V3P (P4_2/n)
functional: r²SCAN
E_f: -0.74 eV atom⁻¹

KAg2SbS4 (I-42m), electron carriers
functional: r2SCAN + spin-orbit coupling
remark: The undoped crystal's own electrons and holes change the coefficient by 10 μV/K or more up to 10¹⁸ per cm³ at 900 K, and the second set's often at heavier doping and lower temperature too. Those values hang on the gap, and on giving electrons and holes the same relaxation time. r2SCAN usually makes a gap too narrow. HSE06 gives these bands a gap of 1.28 eV
S (600 K, doping 1e+18 cm⁻³): -415 μV/K
S (600 K, doping 1e+19 cm⁻³): -226 μV/K
S (600 K, doping 1e+20 cm⁻³): -79 μV/K

BaAuAl6 (P4/mmm)
functional: r²SCAN
mean atoms-in-molecules (AIM) basin volume for Ba: 25.9 Å3
mean atoms-in-molecules (AIM) basin volume for Au: 38.0 Å3
mean atoms-in-molecules (AIM) basin volume for Al: 17.6 Å3

zinc-blende indium phosphide, complex of O replacing P and a P vacancy
functional: HSE06
remark: the host may rearrange around O_P–v_P(+2); at or just beyond a band edge in HSE06
(2+/4+) charge transition level above the VBM: -0.09 eV
(2+/4+) charge transition level below the CBM: 1.44 eV

HfZr2Sb2 (P4/mbm)
functional: r²SCAN
stiffness matrix element C11: 155 GPa
stiffness matrix element C12: 88.9 GPa
stiffness matrix element C13: 98.3 GPa
stiffness matrix element C33: 154 GPa
stiffness matrix element C44: 74.8 GPa
stiffness matrix element C66: 66.4 GPa

KAg2Be2F7 (R32)
functional: r²SCAN
r2SCAN gap without SOC: 2.86 eV

glassy B–Si–Zr–O–N (17.2 at.% B, 12.2 at.% Si, 8.8 at.% Zr, 49.4 at.% O and 12.3 at.% N)
functional: r2SCAN+rVV10
remark: a learned potential made the glass
harmonic lattice specific heat CV at 100 K: 0.228 J/g·K
harmonic lattice specific heat CV at 150 K: 0.356 J/g·K
harmonic lattice specific heat CV at 200 K: 0.465 J/g·K
harmonic lattice specific heat CV at 250 K: 0.557 J/g·K
harmonic lattice specific heat CV at 300 K: 0.635 J/g·K
harmonic lattice specific heat CV at 400 K: 0.755 J/g·K

HgThV2O8 (I-4m2)
functional: r²SCAN
E_hull: 0.0 meV per atom
E_coh: 5.82 eV atom⁻¹
crystal density: 6.44 g cm⁻³
ΔHf (incl. SOC): -2.607 eV atom⁻¹

Ba3Ge6O9N4 (P3)
functional: r²SCAN
G-modulus: 41 GPa
Young's modulus E: 104 GPa

MoZn2Al (P4/mmm)
functional: HSE06
remark: without LO-TO splitting
highest Γ-point phonon frequency: 334 cm⁻¹

TaVC (P2_1/m)
functional: r²SCAN
net magnetization: 0.00 μB per atom

CaTi2O5 (Cmcm)
functional: r²SCAN
remark: elastically unstable
stiffness matrix element C11: 159 GPa
stiffness matrix element C12: 48.4 GPa
stiffness matrix element C13: 86.0 GPa
stiffness matrix element C22: 119 GPa
stiffness matrix element C23: 56.2 GPa
stiffness matrix element C33: 169 GPa

W2Mo (Cmcm), +2.4% (001) biaxial strain, out-of-plane dimension fixed
functional: r²SCAN
nearest-neighbor distance averaged over all atoms: 2.761 Å
min. Mo–1NN distance: 2.761 Å
longest Mo–neighbour distance in the first coordination sphere: 2.809 Å

Al5O3N3 (Pmm2)
functional: r²SCAN
E_f: -2.28 eV atom⁻¹

MoRuCoAl (Pmmm), in the TaRuCoAl lattice
functional: LDA
computed band-gap energy: 0.00 eV

NiPS (Pbcn)
functional: r2SCAN+rVV10
bulk modulus B: 75 GPa

Ga0.8125Al0.1875N/Al0.875In0.125N interface, (10−10) orientation, at the in-plane lattice constant of Ga0.8125Al0.1875N
functional: HSE06 + spin-orbit coupling
electron barrier from Ga0.8125Al0.1875N into Al0.875In0.125N: 0.316 eV
computed Eg(Al0.1875Ga0.8125N): 3.62 eV
computed Eg(In0.125Al0.875N): 4.25 eV

Cu2CdGeSeTe3 (Cm), -1.5% biaxial strain in the (001) plane
functional: HSE06
computed minimum direct band gap: 0.740 eV
ΔE vs. the undeformed cell: 2.547 meV per atom
mean in-plane normal stress in the tension-positive convention: -1.002 GPa

PdInSn2 (P2_1/m)
functional: r²SCAN
main component Vzz of the EFG tensor at Pd: -1.33 ×10²¹ V/m²
asymmetry parameter of the electric field gradient at Pd: 0.74
magnitude of e²qQ/h at the Pd site: 21.3 MHz
highest-frequency Pd NQR line: 5.87 MHz
main component Vzz of the EFG tensor at In: -8.94 ×10²¹ V/m²
asymmetry parameter of the electric field gradient at In: 0.97

VSbO2 (C2/m)
functional: r2SCAN+U
maximum ρλ over the transport axes: 101 ×10⁻¹⁶ Ω m²
transport spin polarization Pt: -19 %

copper zirconate (CuZrO3) (P-1)
functional: r²SCAN
E_f: -2.52 eV atom⁻¹

Tl2GeF7 (P1)
functional: r²SCAN
computed minimum direct band gap with spin-orbit coupling: 3.20 eV

KAmHfZrO6 (Cm)
functional: r²SCAN
mh at 6° to the (001) plane normal: 7.5 m₀
m*h,b: 8.6 m₀
hole effective mass at 6 degrees from the crystallographic a direction: 32 m₀

Y3Ir2PdIn2Sn (Amm2)
functional: r²SCAN
In 5s electron count per atom (filled states): 1.1
occupied In 5s band centre relative to EF: -6.01 eV
In 5p electron count per atom (filled states): 2.2
occupied In 5p band centre relative to EF: -2.66 eV
Sn 5s electron count per atom (filled states): 1.3
occupied Sn 5s band centre relative to EF: -7.99 eV

glassy SiCN:H (17 at.% Si, 65 at.% C, 11 at.% N and 7 at.% H, 2.891 g/cm3)
functional: r2SCAN+rVV10
remark: a learned potential made the glass
elastic modulus: 354.284 GPa
mean number of nearest neighbours: 3.541
mean bond distance: 1.635 Å
formation energy E_f: 0.226 eV atom⁻¹
hydrostatic pressure: 7.714 GPa

calcium scandate (CaSc2O4) (Fd-3m), native Sc interstitial, in the growth environment that most promotes this defect
functional: r2SCAN with HSE06 band edges
remark: further charges may be stable
formation energy ΔEf with the Fermi level at the center of the bandgap: -2.52 eV

Hf3NbAl2C2 (P3m1), Pb replacing Al (next to 6 Al, 3 Hf and 3 Nb), substitution level 1/8
functional: MS-B86bl
N(E) within ~0.4 eV of EF: 0.308 states/eV per atom

Sr4CuO5 (P2/m)
functional: r²SCAN
largest site-resolved magnetic moment: 0.53 μ_B
μ0M: 0.00 T
energy of the lowest non-ferromagnetic order relative to the ferromagnetic state: -86 meV per magnetic atom

TiCoBi (F-43m), evaluated at temperature T = 600 K
functional: r²SCAN
κL: 10 W m⁻¹ K⁻¹
lattice thermal conductivity κl in the absence of isotopic disorder: 10 W m⁻¹ K⁻¹
lattice thermal conductivity κL for 100 nm grains: 7.1 W m⁻¹ K⁻¹
phonon thermal diffusivity Dph: 4.5 mm²/s
CV/V: 2.27 MJ/(m³ K)
heat-capacity-weighted anharmonic linewidth-to-frequency ratio in percent: 0.91

NaBe4SbO7 (P63mc), electrons
functional: HSE06 + spin-orbit coupling
S (900 K, doping 1e+18 cm⁻³): -639 μV/K
S (900 K, doping 1e+19 cm⁻³): -442 μV/K
S (900 K, doping 1e+20 cm⁻³): -252 μV/K
S (900 K, doping 1e+21 cm⁻³): -88 μV/K

La2NiHfO6 (P21/c)
functional: r2SCAN+U+rVV10, without spin-orbit coupling, at 300 K
conduction-band density of states effective mass: 11.29 m₀
hole DOS mass: 13.77 m₀

Na5CuO4 (P4/nmm)
functional: r²SCAN
average volume per atom: 12.1 Å3/atom